Calculated properties

B2 KCl [Pm-3m] / GGA-PBEsol / unit cell volume (2 atoms): 51.58 Å³ / volume per atom: 25.79 Å³
orthorhombic TiPtSi2 [Pmc21, No. 26] / GGA-PBE / unit cell volume: 119.8 Å³ / number of atoms in the cell: 8
trigonal ordered LuIn1.5Ga1.5N4 [P3m1, No. 156] / PET-MAD-S 1.6 (machine-learned potential) / unit cell volume: 227.2 Å³ / number of atoms in the cell: 16
trigonal ZrNb2ReS8 [P3m1, No. 156] / r2SCAN+D3(BJ) / unit cell volume (Z = 1): 236.7 Å³
monoclinic ScIrS3 [P2/c, No. 13] / r2SCAN+rVV10 / unit cell volume: 352.6 Å³ / number of atoms in the cell: 20
RbNaMg2As2 [P4mm] / GGA-PBEsol / unit cell volume: 157.8 Å³ / number of formula units Z: 1
orthorhombic Si2GeO6 [Ima2, No. 46] / rigid-ion Morse (force field) / unit cell volume (Z = 4): 468.0 Å³
Y3Sb2Te [P-3m1] / MACE-MPA-0 (machine-learned potential) / unit cell volume (6 atoms): 179.4 Å³ / volume per atom: 29.89 Å³
Cu2SiPAs [P4mm] / GGA-PBE / unit cell volume (Z = 1): 82.93 Å³
Ti3InN [C2/m] / PET-OMAD-S (machine-learned potential) / unit cell volume (Z = 4): 293.9 Å³
tetragonal MgY2Cu2 [P4/mbm, No. 127] / r2SCAN+SOC / unit cell volume (10 atoms): 215.5 Å³ / volume per atom: 21.55 Å³
hexagonal Al2SiCN2 [P63mc, No. 186] / r²SCAN / unit cell volume: 124.7 Å³ / number of formula units Z: 2